Calculated properties

Task: estimate the HSE06 with spin-orbit coupling result for NaSnTeI in No. 129.
Answer: excess of the least direct gap over the band gap by HSE06 with spin-orbit coupling 0.00 eV and narrowing of HSE06's band gap by spin-orbit coupling 0.16 eV

Task: estimate the DFT-HSE06 result for Li2(BF4)(BH4) in No. 81.
Answer: calculated band gap 8.49 eV

Q: What does DFT-PBE give for HfZr5N6 in No. 12?
A: The lattice constant a is 14.14 Å, the lattice constant b is 3.243 Å, the lattice constant c is 6.483 Å, the density is 8.245 g/cm³, the mean distance to the nearest neighbour is 2.273 Å and the β of the conventional cell is 103.2 °.

Q: What does r2SCAN with independent particles and r2SCAN's gap, at long wavelengths give for BaGaGeH in No. 156?
A: The long-wave birefringence by independent particles is 0.862 and the long-wave refractive index by independent particles is 3.96.

Task: estimate the the Bethe-Salpeter equation (on r2SCAN's bands) result for layered hexagonal aluminum nitride.
Answer: binding energy of the lowest singlet exciton by the Bethe-Salpeter equation 0.190 eV, height of the first bright exciton above the lowest singlet 0.000 meV and separation of the lowest singlet from the first that isn't dark 0.000 meV
As measured, AlN (wurtzite, P63mc) has an exciton binding energy of 57 meV, or 0.057 eV.

Task: estimate the VASP (PBE, full mesh) result for vacancy–N in 3 µm of silicon, doped to 1.5e14 cm⁻³.
Answer: log10 of the dark current -16.2 A/cm²

Q: What does PET-OMAD-S (machine-learned potential) give for TaTiC in P3m1 (remark: without LO-TO splitting)?
A: The top optical phonon is 649 cm-1.

Q: What does r2SCAN+rVV10 give for Ga2Ti7O6 in No. 12?
A: The volume is 11.7 Å³/atom.

Q: What does r2SCAN with spin-orbit coupling in second variation give for MnReBr2Cl4 in No. 5?
A: The orbital moment of the most magnetic atom in r2SCAN is 0.001 μB.

Task: estimate the DFT-PBEsol result for ordered BaZr0.5Ti0.5O3 in No. 225 (+0.5% uniaxial strain along [001]).
Answer: volume 13.6 Å³/atom

Q: What does rSCAN give for Ca2TiMoO6 in No. 87 (on the lattice of Sr2TiMoO6) (remark: doubtful)?
A: The largest spin moment on one atom is 1.440 μB.

Q: What does PET-OMAD-S (machine-learned potential) give for half-Heusler MgCuBi in No. 216?
A: The longitudinal speed of sound in a polycrystal is 3.573 km/s, the transverse speed of sound in a polycrystal is 1.967 km/s and the elastic Debye temperature is 236.0 K.